Computed values

Q: What does PBE0 give for Mg substituting for B in c-boron nitride?
A: The (1+/0) donor level above the valence band is 0.39 eV and the acceptor ionization energy (0/1-) is 0.96 eV.

Task: estimate the r2SCAN result for Rh6CuZn5 in Immm.
Answer: (ρλ)_max (worst transport axis) 9.68 ×10⁻¹⁶ Ω m²

Q: What does r2SCAN give for Pt2PdIn in P4/mmm, tetragonal?
A: The DOS at EF is 0.84 per eV per atom.

Task: estimate the HSE06 result for Ba4RuRe2O12 in R-3m, rhombohedral.
Answer: theoretical VBM–CBM gap 1.11 eV

Task: estimate the HISS result for CdY2Ag in P4/mmm (+2.4% biaxial strain in the (001) plane, other dimensions held).
Answer: average DOS within approximately ±0.2 eV of the Fermi level 0.526 states/eV per atom, mean Fermi speed 6.070 10⁵ m/s, E_strain 13.06 meV per atom and mean in-plane stress σ∥ (positive = tensile) 3.334 GPa

Q: What does HSE06 give for a vacancy of Hf next to a vacancy of O in HfZrO4 in Pc (an ordered alloy) (remark: v_Hf–v_O(-6) may not be converged; v_Hf can rearrange into a lower defect)?
A: The binding energy (n-type limit, EF = Ec, positive if bound) is -0.42 eV.

Q: What does r2SCAN give for SmN in Fm-3m?
A: The shear modulus G is 114 GPa and the modulus of elasticity is 275 GPa.

Task: estimate the r2SCAN+rVV10 result for NbS4 in P-1.
Answer: calculated density 3.41 g/cm³ and cohesion energy 4.57 eV/atom
Experimentally, NbS4 (amorphous) has a density of 3.38 g/cm³ (mechanochemically prepared powder, gas pycnometry).

Q: What does r2SCAN with HSE06 band edges give for Mg substituting for La in La2Pd2O5 in P42/m, tetragonal (remark: further charges may be stable)?
A: The ZPL of the conduction-band-to-defect transition (initial charge state 0) is 2.36 eV, the Franck-Condon shift dFC for capture of an electron by a center of charge 0 is 0.35 eV, the average phonon energy for electron capture in charge state 0 is 33 meV, the lower bound on the Huang–Rhys factor S for electron capture in charge state 0 is 10.6, the classical ΔEb for nonradiative electron capture at charge 0 is 2.85 eV and the luminescence band maximum for radiative capture of an electron by the defect with charge 0 is 2.01 eV.

Task: estimate the HSE06 result for a (010)-oriented FeBi2F8 surface in C2/m, monoclinic (d_slab = 3.7 Å).
Answer: surface EA 2.95 eV

Task: estimate the r2SCAN+U+rVV10 result for FeSb2F12 in P-1, triclinic.
Answer: EFG Vzz (Fe) 20.3 ×10²¹ V/m², (Vxx − Vyy)/Vzz at the Fe site 0.10, EFG Vzz (Sb) 5.04 ×10²¹ V/m², (Vxx − Vyy)/Vzz at the Sb site 0.26, magnitude of the Sb quadrupole coupling constant 66.1 MHz and highest-frequency Sb NQR line 19.6 MHz

Q: What does r2SCAN give for Mg2Ag2Au5 in P-1?
A: The absorption cross section per unit volume of a small sphere in water from 400 to 700 nm is 29 μm²/μm³ and the absorption cross section per unit volume of a small sphere in water from 700 to 1350 nm is 1.7 μm²/μm³.

Q: What does r2SCAN give for Sr3Al2SbO9 in P-3m1, trigonal?
A: The Sr 4d partial density of states at the Fermi level per eV per Sr atom is 0.027, the Al 3p partial density of states at the Fermi level per eV per Al atom is 0.004, the Sb 5s partial density of states at the Fermi level per eV per Sb atom is 0.00, the Sb 5p partial density of states at the Fermi level per eV per Sb atom is 0.004 and the O 2p partial density of states at the Fermi level per eV per O atom is 0.36.

Q: What does r2SCAN give for Ru4Ga3Ge in Pmmm, orthorhombic?
A: The imaginary part of the dielectric constant due to interband transitions at 0.5 eV is 37, the imaginary part of the dielectric constant due to interband transitions at 0.75 eV is 11, the imaginary part of the dielectric constant due to interband transitions at 1 eV is 5.1, the imaginary part of the dielectric constant due to interband transitions at 1.25 eV is 2.9, the imaginary part of the dielectric constant due to interband transitions at 1.5 eV is 2.5 and the imaginary part of the dielectric constant due to interband transitions at 2 eV is 6.2.

Task: estimate the r2SCAN+U result for Li2Mn3AlO8 in C2/m, monoclinic.
Answer: ΔEf -2.33 eV/atom

Task: estimate the r2SCAN result for LaZrZn4 in P6/mmm.
Answer: logarithmic volume derivative of the magnetic moment 1.22 and bulk modulus B 80.5 GPa

Q: What does r2SCAN+rVV10 give for RbLuFeS3 in P21/m?
A: The volume per atom is 25.2 Å^3/atom.

Task: estimate the r2SCAN result for La2Rh3IrAs4 in P-4m2, tetragonal.
Answer: average QTAIM atomic volume of La 20.5 Å3, average QTAIM atomic volume of Rh 18.1 Å3, average QTAIM atomic volume of Ir 21.0 Å3 and average QTAIM atomic volume of As 17.4 Å3

Q: What does r2SCAN give for Ta5VW6 in Immm, orthorhombic?
A: The (ρλ)_max (worst transport axis) is 8.23 ×10⁻¹⁶ Ω m².

Task: estimate the r2SCAN result for Sr3Ge2Si2 in Immm, orthorhombic.
Answer: average partial charge on strontium by Bader partitioning 1.30 e, average partial charge on germanium by Bader partitioning -1.23 e and average partial charge on silicon by Bader partitioning -0.72 e

Task: estimate the r2SCAN result for Mg4PdPt2Au in R-3m, rhombohedral.
Answer: imaginary part of the dielectric constant due to interband transitions at 0.5 eV 104, imaginary part of the dielectric constant due to interband transitions at 0.75 eV 44, imaginary part of the dielectric constant due to interband transitions at 1 eV 20, imaginary part of the dielectric constant due to interband transitions at 1.25 eV 9.8, imaginary part of the dielectric constant due to interband transitions at 1.5 eV 7.2 and imaginary part of the dielectric constant due to interband transitions at 2 eV 10

Q: What does r2SCAN+rVV10 give for bismuth diselenide in C2/m, monoclinic?
A: The shear modulus G is 11.0 GPa, the modulus of elasticity is 30.7 GPa, the Poisson ratio is 0.39, the calculated density is 7.10 g/cm³, the bulk modulus B is 47.0 GPa and the universal anisotropy index A^U is 4.8.

Task: estimate the r2SCAN result for Ag4B9Se9 in P-1, triclinic.
Answer: formation energy relative to the convex hull 0.0 meV per atom, cohesion energy 4.31 eV/atom and calculated density 4.53 g/cm³

Task: estimate the HSE06, on the structure from r2SCAN result for fresnoite-type K2V3O8.
Answer: electronic dielectric constant 3.17